- Y5NiAg4 (P4/mmm, No. 123): DFT (r2SCAN) hyperbolic spectral bandwidth Δ(ħω) 0.00 eV, average imaginary part of the interband relative permittivity (800–2500 nm) 25
- AgCoPO4 (I-4, No. 82): r2SCAN+U shear elastic modulus 14.6 GPa, Young modulus 41.3 GPa, transverse contraction ratio 0.41, crystallographic density Dx 4.33 g/cm³, hydrostatic bulk modulus 77.1 GPa, universal anisotropy index A^U 0.82
- Pm-3m LaAlO3(110) on P-3m1 Ge2Sb2Te5(0001): r2SCAN+rVV10 with HSE06 band edges barrier height for holes going from LaAlO3 to Ge2Sb2Te5 -2.78 eV, barrier height for electrons going from Ge2Sb2Te5 to LaAlO3 1.75 eV
- Ba2Pd4BiAs3 (P-4m2, No. 115): DFT (r2SCAN) Im ε_inter at ħω = 0.5 eV 87, Im ε_inter at ħω = 0.75 eV 36, Im ε_inter at ħω = 1 eV 30, Im ε_inter at ħω = 1.25 eV 19, Im ε_inter at ħω = 1.5 eV 13, Im ε_inter at ħω = 2 eV 6.5